First-principles data

YSc2AlN4 (Pmmm)
functional: PET-OMAD-S (machine-learned potential)
conventional cell volume (8 atoms): 90.34 Å³

Al4PAsSb2 (Amm2)
functional: SevenNet-0 (machine-learned potential)
conventional cell volume: 410.0 Å³
number of formula units Z: 2

Ni2N (Pbcn)
functional: hybrid DFT (HSE06)
conventional cell volume: 111.2 Å³
number of atoms in the cell: 12

CdRuPAs (R3m)
functional: DFT (PBE)
conventional cell volume (hexagonal axes, Z = 3): 263.9 Å³

HoNi5As3 (Cmcm)
functional: DFT (PBE)
conventional cell volume (36 atoms): 524.9 Å³
volume per atom: 14.58 Å³

Sc3RuRh2 (P4/mmm)
functional: DFT (r2SCAN)
conventional cell volume (Z = 1): 98.52 Å³
volume per atom: 16.42 Å³

Ti2CuAl3 (P3m1)
functional: PET-OMat-S (machine-learned potential)
conventional cell volume (6 atoms): 95.42 Å³

EuIr5P3 (Cmcm)
functional: DFT (PBE)
conventional cell volume: 589.0 Å³
number of formula units Z: 4

Li14Mn2O9 (P-3)
functional: r2SCAN+rVV10
conventional cell volume (Z = 1): 230.1 Å³

AuCuSn2 (P3m1)
functional: DFT (PBEsol)
conventional cell volume: 244.4 Å³
number of formula units Z: 3

GaAl4As2Sb3 (Cm)
functional: MACE-MPA-0 (machine-learned potential)
conventional cell volume: 540.6 Å³
number of formula units Z: 2
volume per atom: 27.03 Å³

LaRhPtIn (P-3m1)
functional: DFT (r2SCAN)
conventional cell volume: 171.8 Å³
number of atoms in the cell: 8

HfZrO4 (P21/m)
functional: DFT (PBE)
conventional cell volume: 136.6 Å³
number of atoms in the cell: 12

HfOs (Pm-3m)
functional: PW91
conventional cell volume (2 atoms): 34.51 Å³

KScHf2O6 (Amm2)
functional: DFT (r2SCAN)
conventional cell volume (20 atoms): 272.5 Å³

La2YLuPSbBi2 (Pm)
functional: hybrid DFT (HSE06)
conventional cell volume: 247.2 Å³
number of atoms in the cell: 8

Na2CuCl3 (P-3m1)
functional: DFT (PBEsol)
conventional cell volume: 116.8 Å³
number of atoms in the cell: 6

Bi3O4I (Pna21)
functional: r2SCAN+rVV10
conventional cell volume (64 atoms): 1358 Å³

TaNbN2 (Pmm2)
functional: AM05
conventional cell volume (4 atoms): 42.39 Å³
volume per atom: 10.60 Å³

Ag
functional: rVV10
conventional cell volume (4 atoms): 72.52 Å³

Pb2Pd (I4/mmm)
functional: vdW-DF-C09
conventional cell volume: 143.4 Å³
number of atoms in the cell: 6
volume per atom: 23.90 Å³

CsAgI3 (I4/mmm)
functional: DFT (r2SCAN)
conventional cell volume (20 atoms): 828.8 Å³

BaCuGa (P63/mmc)
functional: rev-vdW-DF2
conventional cell volume: 158.2 Å³
number of formula units Z: 2

orthorhombic La2CoO4 (Cmce)
functional: hybrid DFT (HSE06)
conventional cell volume: 387.5 Å³
number of atoms in the cell: 28